Simulation summary

SrYAg<sub>2</sub> (P4/mmm, No. 123); PET-OMAD-S (machine-learned potential); unit cell volume (Z = 1) 102.3 Å³
CaNiRuSi<sub>2</sub> (I-4m2, No. 119); MACE-MPA-0 (machine-learned potential); unit cell volume 162.8 Å³; number of atoms in the cell 10
4H-Ge (P6<sub>3</sub>/mmc, No. 194); r2SCAN; unit cell volume (8 atoms) 183.0 Å³
K<sub>3</sub>Ag<sub>3</sub>CdBr<sub>8</sub> (R-3m, No. 166); r2SCAN+rVV10; unit cell volume (hexagonal axes, Z = 3) 1345 Å³
MgMn<sub>6</sub>Sn<sub>6</sub> (P6/mmm, No. 191); MACE-MPA-0 (machine-learned potential); unit cell volume 237.2 Å³; number of atoms in the cell 13
Ag<sub>2</sub>TiNbS<sub>4</sub> (P6<sub>3</sub>/mmc, No. 194); r2SCAN+rVV10; unit cell volume (16 atoms) 277.3 Å³
V<sub>2</sub>P<sub>5</sub>O<sub>16</sub> (P2/c, No. 13); r2SCAN; unit cell volume (46 atoms) 636.6 Å³
Ti<sub>5</sub>Ga<sub>2</sub> (C2/m, No. 12); PET-OMat-S (machine-learned potential); unit cell volume (Z = 2) 229.6 Å³
YSe<sub>2</sub> (Immm, No. 71); r2SCAN+rVV10; unit cell volume (12 atoms) 304.2 Å³
MgHfSb (P4/nmm); LDA; unit cell volume 130.4 Å³; number of atoms in the cell 6
HfFe<sub>5</sub> (F-43m, No. 216); r2SCAN; unit cell volume (Z = 4) 319.9 Å³; volume per atom 13.33 Å³
Ir<sub>2</sub>Cu<sub>2</sub>Au<sub>2</sub>Be<sub>2</sub>Al (I4/mmm, No. 139); r2SCAN; unit cell volume (Z = 2) 231.1 Å³
Ca<sub>4</sub>Nb<sub>2</sub>O<sub>9</sub> (P-3m1, No. 164); MACE-MPA-0 (machine-learned potential); unit cell volume 221.4 Å³; number of atoms in the cell 15; volume per atom 14.76 Å³
Nb<sub>2</sub>P<sub>3</sub> (C2/m, No. 12); HSE06; unit cell volume (20 atoms) 343.8 Å³
HfNbN<sub>2</sub> (P6<sub>3</sub>/mmc, No. 194); PBEsol; unit cell volume (8 atoms) 87.37 Å³
Mg<sub>2</sub>HgZnTe<sub>4</sub> (Cm, No. 8); PBEsol; unit cell volume 516.3 Å³; number of atoms in the cell 16
InZr<sub>4</sub>Cu (P4/mmm, No. 123); HSE06; unit cell volume (Z = 1) 127.2 Å³
FeRhAu (P4/nmm); MACE-MPA-0 (machine-learned potential); unit cell volume (Z = 2) 89.88 Å³
CdHgSSe (P3m1, No. 156); PBEsol; unit cell volume 213.8 Å³; number of atoms in the cell 8
Ca<sub>2</sub>N (R-3m, No. 166); r2SCAN; unit cell volume (hexagonal axes) 215.7 Å³; number of atoms in the cell 9
CePt<sub>5</sub> (P6/mmm, No. 191); r2SCAN-L; unit cell volume (6 atoms) 112.7 Å³; volume per atom 18.78 Å³
LaPt<sub>2</sub>Si<sub>2</sub> (I4/mmm, No. 139); r2SCAN+rVV10; unit cell volume 181.6 Å³; number of atoms in the cell 10; volume per atom 18.16 Å³
zinc blende MgSe (F-43m, No. 216); HSE06; unit cell volume (Z = 4) 211.4 Å³
Hf<sub>3</sub>WN<sub>6</sub> (I2<sub>1</sub>2<sub>1</sub>2<sub>1</sub>, No. 24); r2SCAN; unit cell volume 986.4 Å³; number of atoms in the cell 80